{"compound": "Hf2ZrRu5B2", "space_group": "P4/mbm", "method": "r2SCAN", "plasma frequency [eV]": 3.41, "Fermi-surface rms average of v_F [×10⁵ m/s]": 3.28, "ρλ [×10⁻¹⁶ Ω m²]": 15.2, "minimum unscreened plasma frequency [eV]": 3.06, "max. plasma freq. [eV]": 4.03, "ρλ product along the best axis [×10⁻¹⁶ Ω m²]": 11.1}
{"compound": "Na4Ag3BaF12", "space_group": "Im-3", "method": "r2SCAN", "energy above the hull (EAH) [meV/atom]": 0.0, "cohesive energy per atom [eV atom⁻¹]": 3.70, "mass per unit volume [g/cm^3]": 4.64}
{"compound": "Mg2Pt", "space_group": "P6222", "method": "r2SCAN", "total magnetic moment per atom [μ_B/atom]": 0.00}
{"compound": "Ti2AgAl8", "space_group": "P4/mmm", "method": "SevenNet-0 (machine-learned potential)", "lowest optical phonon frequency at Γ (imaginary shown as negative) [cm-1]": 57.65}
{"compound": "Mn3Si", "space_group": "Pm-3n", "method": "WC", "total magnetic moment per atom [μ_B/atom]": 0.35}
{"compound": "C12H10O2PbS2", "space_group": "P2_1/c", "method": "r2SCAN+rVV10", "calculated direct band gap [eV]": 1.58, "bandgap calculated with spin–orbit coupling (SOC) [eV]": 1.11}
{"compound": "F6HgLiRb", "space_group": "P312", "method": "r2SCAN shifted to the HSE06 gap", "calculated optical absorption onset relative to E_g [eV]": 0.71, "photon energy at which the direct absorption coefficient reaches 10 μm⁻¹ [eV]": 3.33, "α_direct at λ = 589 nm [per μm]": 0.00, "limiting efficiency of a 0.5-micrometre-thick solar cell based on the direct absorption spectrum [%]": 2.2}
{"compound": "BeHg3S2Se2", "space_group": "R3m", "method": "r2SCAN", "lowest optical phonon frequency at Γ (imaginary shown as negative) [cm-1]": 12.86}
{"compound": "amorphous SiO2–Y2O3–SrO (77.3 mol% SiO2, 13.6 mol% Y2O3, 9.1 mol% SrO)", "method": "r2SCAN+rVV10", "remark": "a learned potential made the glass", "Cahill–Pohl κ_min at room temperature [W/mK]": 0.96, "high-T Cahill-Watson-Pohl minimum thermal conductivity [W/mK]": 1.1, "longitudinal sound velocity v_l [km/s]": 5.30, "transverse sound velocity v_t [km/s]": 2.98}
{"compound": "CuIr2Sn4", "space_group": "R-3m", "method": "r2SCAN", "formation energy from the elements [eV atom⁻¹]": -0.19}
{"compound": "ScMg3Ag2", "space_group": "Pmc21", "method": "r2SCAN", "imaginary part of the interband dielectric function at 0.5 eV": 117, "imaginary part of the interband dielectric function at 0.75 eV": 60, "imaginary part of the interband dielectric function at 1 eV": 49, "imaginary part of the interband dielectric function at 1.25 eV": 40, "imaginary part of the interband dielectric function at 1.5 eV": 27, "imaginary part of the interband dielectric function at 2 eV": 17}
{"compound": "AuHf3SnZr3", "space_group": "R3", "method": "PET-OMat-S (machine-learned potential)", "polycrystalline transverse sound velocity [km/s]": 2.368, "θ_D^el [K]": 283.0}
{"compound": "C12H12O2", "space_group": "P21/c", "method": "r2SCAN+rVV10", "dE_g/dP [meV/GPa]": -123, "calculated volumetric deformation potential of the energy gap [eV]": 1.56, "calculated slope of the minimum direct gap vs. ln(V/V_0) [eV]": 1.41, "bulk modulus [GPa]": 12.7}
{"compound": "Cr2Nb5V5", "space_group": "Pmma", "system": "2 + 2 superlattice", "method": "r2SCAN", "mass per unit volume [g/cm^3]": 7.620, "mean nearest-neighbor separation [Å]": 2.542, "lattice parameter a [Å]": 13.30, "length of lattice vector b [Å]": 3.113, "lattice parameter c [Å]": 8.668, "average nearest-neighbor distance around V (CN = 8) [Å]": 2.639}
{"compound": "Cr4GaInN2", "space_group": "P-6m2", "method": "r2SCAN", "number of electrons in occupied 3d states per Cr atom": 4.8, "Cr 3d-band center vs. E_F (occupied states) [eV]": -2.71, "number of electrons in occupied 5s states per In atom": 1.0, "In 5s-band center vs. E_F (occupied states) [eV]": -6.75, "number of electrons in occupied 5p states per In atom": 2.3, "In 5p-band center vs. E_F (occupied states) [eV]": -4.21}
{"compound": "NbSc3", "space_group": "Pmm2", "method": "r2SCAN", "volume per atom [Å³/atom]": 22.3}
{"compound": "Pd5Sb2Se2", "space_group": "C2/m", "method": "r2SCAN", "imaginary part of the interband dielectric function at 0.5 eV": 72, "imaginary part of the interband dielectric function at 0.75 eV": 71, "imaginary part of the interband dielectric function at 1 eV": 48, "imaginary part of the interband dielectric function at 1.25 eV": 39, "imaginary part of the interband dielectric function at 1.5 eV": 31, "imaginary part of the interband dielectric function at 2 eV": 17}
{"compound": "C54 TiGe2", "space_group": "Fddd", "method": "r2SCAN", "average energy of a set of vacancies [eV]": 1.66}
{"compound": "Sr3Al4", "space_group": "Immm", "method": "r2SCAN", "absorption cross section per particle volume (C_abs/V) for a small sphere immersed in water, 400 to 700 nm [μm²/μm³]": 24, "absorption cross section per particle volume (C_abs/V) for a small sphere immersed in water, 700 to 1350 nm [μm²/μm³]": 6.2}
{"compound": "Pd2Pt4In2B", "space_group": "I4/mmm", "method": "r2SCAN", "Bader partial charge averaged over Pd sites [e]": -0.17, "Bader partial charge averaged over Pt sites [e]": -0.54, "Bader partial charge averaged over In sites [e]": 1.02, "Bader partial charge averaged over B sites [e]": 0.47}
{"compound": "Cu2GeSe3", "space_group": "Cc", "system": "electrons", "method": "r2SCAN + spin-orbit coupling", "remark": "The undoped crystal's own electrons and holes change the coefficient by 10 μV/K or more up to 10¹⁸ per cm³ at 300 K, up to 10²⁰ at 600 K and up to 10²⁰ at 900 K, and the second set's often at heavier doping and lower temperature too. Those values hang on the gap, and on giving electrons and holes the same relaxation time. r2SCAN usually makes a gap too narrow. HSE06 gives these bands a gap of 0.42 eV", "Seebeck coefficient α for a doping density of 1e+18/cm³ at 900 K [uV/K]": -27, "Seebeck coefficient α for a doping density of 1e+19/cm³ at 900 K [uV/K]": -40, "Seebeck coefficient α for a doping density of 1e+20/cm³ at 900 K [uV/K]": -125, "Seebeck coefficient α for a doping density of 1e+21/cm³ at 900 K [uV/K]": -88}
{"compound": "Au4BiSi", "space_group": "Cmcm", "method": "r2SCAN", "lightness (L*)": 84, "CIELAB red-green coordinate a*": 0.00, "b* coordinate in CIELAB colour space": 3, "colour coordinate C* (CIELAB)": 3}
{"compound": "Ba3Ga2O6", "space_group": "I4/mmm", "method": "r2SCAN", "volume per atom [Å³/atom]": 15.4}
{"compound": "B3Fe4", "space_group": "Pnma", "method": "r2SCAN", "number of electrons in occupied 3d states per Fe atom": 6.7, "Fe 3d-band center vs. E_F (occupied states) [eV]": -3.18, "number of electrons in occupied 2p states per B atom": 2.8, "B 2p-band center vs. E_F (occupied states) [eV]": -5.35}